Calculated properties

Within r2SCAN, hexagonal Ti3SnN2 (titanium tin nitride) (space group P63/mmc, No. 194) is found to have a unit-cell volume of 151.1 Å³ and a number of atoms in the cell of 12.

Au4Ga2Sn (space group Cmmm) was studied in r2SCAN, where its unit-cell volume (Z = 2) equals 273.3 Å³.